DFT results

formula	space group	method	result
Fe2Si3	P-3m1	r²SCAN	states at the Fermi level per eV per atom of its element (Fe 3d) 1.18; states at the Fermi level per eV per atom of its element (Si 3p) 0.14
CrCoNi	Imm2	r²SCAN	states at the Fermi level per eV per atom of its element (Cr 3d) 0.66; states at the Fermi level per eV per atom of its element (Co 3d) 0.77; states at the Fermi level per eV per atom of its element (Ni 3d) 0.74
MoPd9V2	P4/mmm, No. 123	r²SCAN	states at the Fermi level per eV per atom of its element (V 3d) 1.45; states at the Fermi level per eV per atom of its element (Mo 4d) 1.45; states at the Fermi level per eV per atom of its element (Pd 4d) 0.30
ZrTi5N4	C2/m	r²SCAN	states at the Fermi level per eV per atom of its element (Zr 4d) 0.32; states at the Fermi level per eV per atom of its element (Ti 3d) 0.84; states at the Fermi level per eV per atom of its element (N 2p) 0.074
Ti2MoTc3	P4/mmm	r²SCAN	states at the Fermi level per eV per atom of its element (Ti 3d) 0.35; states at the Fermi level per eV per atom of its element (Mo 4d) 0.31; states at the Fermi level per eV per atom of its element (Tc 4d) 0.79
MgSe8Ta4	P6_3/mmc, No. 194	r²SCAN	states at the Fermi level per eV per atom of its element (Ta 5d) 0.52; states at the Fermi level per eV per atom of its element (Se 4p) 0.079
La3Pd	Cmcm	r²SCAN	states at the Fermi level per eV per atom of its element (La 5d) 1.29; states at the Fermi level per eV per atom of its element (La 4f) 0.12; states at the Fermi level per eV per atom of its element (Pd 4d) 0.15
In3Pd2ScTi2	Amm2, No. 38	r²SCAN	states at the Fermi level per eV per atom of its element (Sc 3d) 0.70; states at the Fermi level per eV per atom of its element (Ti 3d) 1.35; states at the Fermi level per eV per atom of its element (Pd 4d) 0.20; states at the Fermi level per eV per atom of its element (In 5s) 0.031; states at the Fermi level per eV per atom of its element (In 5p) 0.25
SSeTi	P2_1/m, No. 11	r²SCAN+rVV10	states at the Fermi level per eV per atom of its element (Ti 3d) 0.16; states at the Fermi level per eV per atom of its element (Se 4p) 0.043; states at the Fermi level per eV per atom of its element (S 3p) 0.031
Nb2S5SeW	Cm, No. 8	r²SCAN+rVV10	states at the Fermi level per eV per atom of its element (Nb 4d) 1.27; states at the Fermi level per eV per atom of its element (W 5d) 1.17; states at the Fermi level per eV per atom of its element (Se 4p) 0.22; states at the Fermi level per eV per atom of its element (S 3p) 0.19
ordered SrIn1.5Ga2.5	P-4m2, No. 115	r²SCAN	states at the Fermi level per eV per atom of its element (Sr 4d) 0.14; states at the Fermi level per eV per atom of its element (In 5s) 0.034; states at the Fermi level per eV per atom of its element (In 5p) 0.20; states at the Fermi level per eV per atom of its element (Ga 4s) 0.051; states at the Fermi level per eV per atom of its element (Ga 4p) 0.17
La2Se3Sr	P-3m1, No. 164	r²SCAN+rVV10	states at the Fermi level per eV per atom of its element (Sr 4d) 0.25; states at the Fermi level per eV per atom of its element (La 5d) 0.74; states at the Fermi level per eV per atom of its element (La 4f) 0.18; states at the Fermi level per eV per atom of its element (Se 4p) 0.040